Calculated properties

formula	space group	case	functional	remark	result
Rb₂CeSnSe₄	#10	-	r²SCAN+rVV10	-	principal component of the electric field gradient at the tin site 1.77 ×10²¹ V/m²; Sn quadrupolar asymmetry parameter ηQ 0.17
CsYTiS₄	#11	-	HSE06	-	calculated band gap 3.09 eV
CaCo3(CO3)4	P1	-	r²SCAN+U	-	formation energy relative to the convex hull 23 meV per atom; crystallographic density Dx 3.68 g/cm3
Ba2Lu(BO3)2Cl	P21/m	-	r2SCAN	-	average net Bader charge per Ba atom 1.62 e; average net Bader charge per Lu atom 2.28 e; average net Bader charge per B atom 2.40 e; average net Bader charge per O atom -1.58 e; average net Bader charge per Cl atom -0.83 e
C₂₂H₁₄	#4	H vacancy, crystallographic site 2a located at 0.28, 0.11, 0.93	r²SCAN+rVV10 with HSE06 band edges	-	ZPL for capture of a valence-band hole (initial charge state -1) 2.49 eV; lattice reorganization energy λ (h⁺ capture, initial q = -1) 0.49 eV; ⟨ħω⟩ (h⁺ capture, initial q = -1) 108 meV; classical NMP hole-capture barrier (initial charge state -1) 2.04 eV; photoluminescence peak energy for radiative recombination of a valence-band hole with the defect in charge state -1 2.00 eV; emission linewidth at 300 K for hole capture by the -1 charge state 0.55 eV
K₂SrNpO₄	#10	Np-237 Mossbauer data	r2SCAN	-	δIS (Np, rel. to NpAl₂) -6 mm/s
zinc-blende InP	#216	C-S pair (C_P–S_P)	HSE06	shallow levels aren't counted	charge state stable across the entire band gap 0 e
CeYH₂I₄	#187	-	r²SCAN+rVV10 shifted to the HSE06 gap	-	refractive index at 589 nm (E ⊥ c) 2.13; refractive index nc at 589 nm 2.10
FeCoNi₆	#63	biaxially strained by +0.5% in the (010) plane	r2SCAN	-	net spin moment 1.17 μB/atom
MgBeO₂	#122	-	HSE06	-	calculated Eg (direct) 6.51 eV
ordered Ag₄Al₀.₅Ga₂.₅	#6	-	BEEF-vdW	doubtful: it includes the strain energy of another functional's geometry	Ag₄Al₃–Ag₄Ga₃ mixing energy (R3m endmembers as reference) 3.394 meV per atom
WO₂Cl₂	#9	-	r²SCAN+D4	-	volume 20.9 Å3/atom
YSbO₂S	#11	-	r2SCAN	-	Sb–O nearest-neighbor distance 2.04 angstrom; Y–O nearest-neighbor distance 2.28 angstrom; Y–S nearest-neighbor distance 2.68 angstrom
SrTaF₇	#11	Ta-on-Sr antisite defect	r²SCAN with HSE06 band edges	further charges may be stable	(3+/2+) defect level above the top of the valence band 5.24 eV; (3+/2+) defect level below the bottom of the conduction band 2.61 eV; (2+/1+) defect level above the top of the valence band 6.21 eV
Ba₂AgO₃	#71	-	PBEsol	-	crystallographic density Dx 6.75 g/cm3; signed distance to the hull of all other phases (positive above) -55 meV per atom; density of states at the Fermi level 0.10 per eV per atom
C10H9Cl2N3Zn	P-1	-	HSE06	-	calculated band gap 3.89 eV
SrEu₄Mg	#123	-	r2SCAN	-	net spin moment 5.24 μB/atom
Ba₂Zn₃InAl₄	#115	-	r2SCAN	-	colour parameter L* 79; CIE a* 3; b* coordinate in CIELAB colour space -2; CIELAB chroma 4
Lu₆RuO₁₂	#148	-	r2SCAN	-	net spin moment 0.11 μB/atom
ordered CdTe₀.₂₅Se₀.₇₅	#25	-	r²SCAN+rVV10	-	Se a-axis RMS displacement at 298 K 0.129 angstrom; b-axis RMS displacement of Se at 298 K 0.130 angstrom; root-mean-square displacement of selenium along the c axis at 298 K 0.138 angstrom
LaAcTh₂As₄	#10	-	r²SCAN+rVV10	-	calculated band gap 0.00 eV
CrRh₂Pt₃	#70	-	r2SCAN	-	average net Bader charge per Cr atom 1.14 e; average net Bader charge per Rh atom 0.04 e; average net Bader charge per Pt atom -0.41 e
eldfellite (NaFe(SO₄)₂)	-	-	HSE06	-	max abs(m) in Fe atomic spheres 4.08 μB
NbCrPt2	P4/mmm	-	r2SCAN	-	formation enthalpy -0.51 eV/atom
ordered MgSe₀.₂S₀.₈	#139	-	r2SCAN	-	Mg–S nearest-neighbor distance 2.56 angstrom; Mg–Se nearest-neighbor distance 2.63 angstrom
4H-SiC	-	As-O pair (As_Si–O_C)	HSE06	-	complex binding energy (> 0 is attractive) for p-type limit, EF = Ev -1.65 eV; complex binding energy (> 0 is attractive) for EF = Ev + Eg/2 0.78 eV; complex binding energy (> 0 is attractive) for n-type limit, EF = Ec 2.09 eV; complex binding energy (> 0 is attractive) for neutral pair from neutral constituents 2.09 eV
C3H6AuIN2S	P21/c	-	r²SCAN+rVV10	-	pressure derivative of the band gap -331 meV/GPa; calculated ∂Eg/∂(ln V) 4.76 eV; calculated direct band gap deformation potential ∂Eg,dir/∂ln V 4.17 eV; bulk modulus −V(∂P/∂V) 14.4 GPa
ordered In₀.₄Ga₀.₆As₀.₈Sb₀.₂	#119	+2% [100] uniaxial strain	r2SCAN	-	calculated band gap 0.00 eV
YRuBO₅	#2	-	r2SCAN	-	modulus of rigidity 89 GPa; modulus of elasticity in tension 228 GPa
Cmcm HfTe₅ (010)/R-3m Bi (0001) stack	-	-	r²SCAN+rVV10	-	ideal work of separation (W_sep) 0.26 J m-2; minimum interfacial distance 3.60 angstrom; junction contact potential 0.28 eV
AcCr4Se8	R-3m	-	r²SCAN+rVV10	-	volume 25.1 Å3/atom
ordered ZnTe₀.₇₅Se₀.₂₅	#215	-	r²SCAN+rVV10	-	volume 26.6 Å3/atom